{"formula": "Cu4O2SeS", "sg": "P2", "xc": "PET-OMat-S (machine-learned potential)", "unit cell volume [Å³]": 118.2, "number of atoms in the cell": 8}
{"formula": "Zn4S3Te", "sg": "Amm2", "xc": "PET-MAD-S 1.6 (machine-learned potential)", "unit cell volume [Å³]": 347.8, "number of formula units Z": 2}
{"formula": "InSb-I", "xc": "PBE+D3(BJ)", "unit cell volume (8 atoms) [Å³]": 283.3}
{"formula": "AsTeS2", "sg": "P1", "xc": "vdW-DF-cx", "unit cell volume [Å³]": 216.6, "number of atoms in the cell": 8}
{"formula": "RbCdSb", "sg": "P4/nmm", "xc": "DFT-PBEsol", "unit cell volume (6 atoms) [Å³]": 198.9, "volume per atom [Å³]": 33.15}
{"formula": "KLiBe2F6", "sg": "P-1", "xc": "r²SCAN+rVV10", "unit cell volume [Å³]": 696.0, "number of formula units Z": 4}
{"formula": "Ba2Bi", "sg": "I4/mmm", "xc": "DFT-PBEsol", "unit cell volume [Å³]": 520.0, "number of formula units Z": 4}
{"formula": "Ti2CS", "sg": "R3m", "xc": "OFR2", "unit cell volume (hexagonal axes, 12 atoms) [Å³]": 147.9, "volume per atom [Å³]": 12.32}
{"formula": "Rb4NaZn3F12", "sg": "Im-3m", "xc": "DFT (r2SCAN)", "unit cell volume (Z = 2) [Å³]": 573.2, "volume per atom [Å³]": 14.33}
{"formula": "C7H3F2P", "sg": "P21/m", "xc": "rVV10", "unit cell volume (Z = 2) [Å³]": 332.5}
{"formula": "K2Sb2Al2O7", "sg": "P-3m1", "xc": "r²SCAN+D3(BJ)-ATM", "unit cell volume [Å³]": 219.6, "number of formula units Z": 1}
{"formula": "GaAlNAs", "sg": "P3m1", "xc": "DFT-PBEsol", "unit cell volume (4 atoms) [Å³]": 65.76}
{"formula": "Sr2FeO3", "sg": "Immm", "xc": "DFT (r2SCAN)", "unit cell volume [Å³]": 179.0, "number of atoms in the cell": 12}
{"formula": "zircon-type ThSiO4", "xc": "DFT (r2SCAN)", "unit cell volume (24 atoms) [Å³]": 323.7}
{"formula": "Sc4YN5", "sg": "C2/m", "xc": "DFT-PBEsol", "unit cell volume [Å³]": 236.5, "number of formula units Z": 2}
{"formula": "Co3Cu", "sg": "Immm", "xc": "EAM (force field)", "unit cell volume [Å³]": 90.31, "number of atoms in the cell": 8}
{"formula": "Ti2WSi6", "sg": "C222", "xc": "DFT-PBEsol", "unit cell volume [Å³]": 244.3, "number of atoms in the cell": 18}
{"formula": "CaNdTe2", "sg": "P4/mmm", "xc": "r²SCAN+rVV10", "unit cell volume (4 atoms) [Å³]": 126.7}
{"formula": "PtRu3Al4", "sg": "P4/mmm", "xc": "DFT-PBEsol", "unit cell volume [Å³]": 107.2, "number of atoms in the cell": 8}
{"formula": "SrClBr", "sg": "P2_1/m", "xc": "optB88-vdW", "unit cell volume [Å³]": 194.5, "number of formula units Z": 2}
{"formula": "MnFeB", "sg": "Ima2", "xc": "DFT (r2SCAN)", "unit cell volume [Å³]": 113.4, "number of formula units Z": 4}
{"formula": "Zr2CdC", "sg": "P6_3/mmc", "xc": "DFT-PBEsol", "unit cell volume (8 atoms) [Å³]": 142.4, "volume per atom [Å³]": 17.80}
{"formula": "Pd2Se3", "sg": "Pmmn", "xc": "r²SCAN+rVV10", "unit cell volume [Å³]": 234.2, "number of atoms in the cell": 10, "volume per atom [Å³]": 23.42}
{"formula": "Co5RhIr6", "sg": "Immm", "xc": "DFT (r2SCAN)", "unit cell volume [Å³]": 310.1, "number of formula units Z": 2}